CuPt-type Ga2AsSb by PET-OMat-S (machine-learned potential) -> cell volume (hexagonal axes) 322.9 Å³, number of formula units Z 3
PbSb2O6 (P-31m) by DFT (r2SCAN) -> volume of the unit cell (Z = 1) 132.4 Å³
CaCd(SeCN)4 (P-1) by DFT (r2SCAN) -> cell volume V (14 atoms) 312.1 Å³
Pd5Cu4Ge2Sb (P3m1) by DFT (PBEsol) -> conventional cell volume (12 atoms) 171.8 Å³
ZrTiO4 (I-4m2) by DFT (LDA) -> unit cell volume 150.3 Å³, number of atoms in the cell 12
LiRh6SiP3 (P-6m2) by DFT (r2SCAN) -> conventional cell volume 149.9 Å³, number of formula units Z 1
TiO(NO3)2 (Fdd2) by hybrid DFT (HSE06) -> volume of the conventional unit cell (80 atoms) 943.2 Å³, volume per atom 11.79 Å³
In3BSbPAs2 (Cm) by hybrid DFT (HSE06) -> unit cell volume (16 atoms) 399.4 Å³